* Sc₈Zn₂In in No. 12: r2SCAN cell volume V 484.4 Å³, number of formula units Z 2
* MgZn₃Si₄O₁₂ in No. 5: r2SCAN unit cell volume 556.8 Å³, number of formula units Z 2
* Zr3NbN4 in P-6m2: PET-OMAD-S (machine-learned potential) cell volume 91.03 Å³, number of atoms in the cell 8
* LiYI4 in C2/m: r2SCAN+rVV10 unit-cell volume 441.0 Å³, number of atoms in the cell 12
* Hf₃Co in No. 223: PBEsol unit-cell volume (8 atoms) 143.7 Å³
* MgAuInS2 in P21/m: r2SCAN+rVV10 unit cell volume 1683 Å³, number of formula units Z 16
* CoNiGeSi₃ in No. 160: vdW-DF-C09 conventional cell volume (hexagonal axes, Z = 3) 243.4 Å³, volume per atom 13.52 Å³
* rock-salt indium nitride in No. 225: r2SCAN volume of the unit cell (8 atoms) 100.9 Å³
* W₂Si₃Ge in No. 38: PET-OMAD-S (machine-learned potential) unit cell volume 167.4 Å³, number of formula units Z 2
* Cs₂KTiF₆ in No. 225: PET-OMat-S (machine-learned potential) unit cell volume (Z = 4) 791.6 Å³
* SbNbO₄ in No. 2: r2SCAN+D3(BJ)-ATM unit cell volume (Z = 4) 331.4 Å³
* Cs₂PbSb₂ in No. 72: LDA unit cell volume (Z = 4) 902.0 Å³
* Ba₂Nb₂O₇ in No. 12: r2SCAN+D3(BJ) cell volume V 443.0 Å³, number of atoms in the cell 22
* Sr₃Rh₄Zn₂ in No. 12: r2SCAN volume of the unit cell (Z = 2) 398.7 Å³
* Cu₂CdSnSe₂S₂ in No. 42: MACE-MPA-0 (machine-learned potential) unit cell volume (Z = 4) 750.8 Å³, volume per atom 23.46 Å³
* Bi₂NbO₅Cl in No. 8: HSE06+D3 unit cell volume (Z = 2) 275.9 Å³